- B2Al4P5As (P3m1, #156): r2SCAN volume of the unit cell (Z = 1) 216.0 Å³, volume per atom 18.00 Å³
- HfW4NbC6 (P3m1, #156): WC volume of the unit cell (12 atoms) 128.6 Å³
- TiSiO4 (I41/a, #88): r2SCAN volume of the unit cell (24 atoms) 212.6 Å³
- Ga2SbB2P5 (Cm, #8): r2SCAN volume of the unit cell 387.4 Å³, number of formula units Z 2, volume per atom 19.37 Å³
- Ru3P4 (C2/m): r2SCAN+rVV10 volume of the unit cell 195.0 Å³, number of atoms in the cell 14, volume per atom 13.93 Å³
- Ag4CaBi2 (C2/m, #12): PET-MAD-S 1.6 (machine-learned potential) volume of the unit cell 327.3 Å³, number of atoms in the cell 14
- Fe3Ni2 (Fmmm, #69): PBEsol volume of the unit cell (20 atoms) 216.2 Å³
- LiV4O8 (I-4m2, #119): r2SCAN+U volume of the unit cell 563.2 Å³, number of atoms in the cell 52
- PtAu5 (Cmmm, #65): r2SCAN volume of the unit cell 205.3 Å³, number of atoms in the cell 12
- Hg3PtSn8 (Pm-3m, #221): LDA volume of the unit cell (12 atoms) 310.3 Å³
- PdCu2In2 (R-3m, #166): r2SCAN+D3(BJ) volume of the unit cell (hexagonal axes, Z = 3) 237.4 Å³, volume per atom 15.82 Å³
- Sn2P2Se6 (P21/c): vdW-DF2 (remark: it relaxed far from the starting structure) volume of the unit cell 597.6 Å³, number of atoms in the cell 20
- Cd5HgSe3Te3 (P3m1): SevenNet-l3i5 (machine-learned potential) volume of the unit cell (Z = 1) 400.0 Å³, volume per atom 33.33 Å³
- δ′-NbN (P63/mmc): PBEsol volume of the unit cell 41.75 Å³, number of atoms in the cell 4
- 2H-YCuO2: PET-OMat-S (machine-learned potential) volume of the unit cell 124.4 Å³, number of atoms in the cell 8
- half-Heusler TiPtGe: LDA volume of the unit cell 204.3 Å³, number of atoms in the cell 12, volume per atom 17.02 Å³
- Cd2SnS2Te (P3m1, #156): PBEsol volume of the unit cell 183.2 Å³, number of formula units Z 1
- AlO (Immm, #71): MS-PBEl volume of the unit cell 102.6 Å³, number of atoms in the cell 8
- MgAg2SiTe4 (I-42m, #121): PBEsol volume of the unit cell (16 atoms) 487.1 Å³
- CoAuSn6 (R-3, #148): SevenNet-0 (machine-learned potential) volume of the unit cell (hexagonal axes) 598.0 Å³, number of formula units Z 3, volume per atom 24.92 Å³
- Rb2LaReN4 (I-4, #82): r2SCAN volume of the unit cell (16 atoms) 344.4 Å³
- Nb2O3F3 (I213): r2SCAN+rVV10 volume of the unit cell 496.6 Å³, number of atoms in the cell 32
- Y3Au7Sn3 (P63/m): r2SCAN volume of the unit cell 552.8 Å³, number of atoms in the cell 26, volume per atom 21.26 Å³
- Zn4As5P3 (P1): PET-OMat-S+D3(BJ) (machine-learned potential) volume of the unit cell (12 atoms) 263.3 Å³, volume per atom 21.94 Å³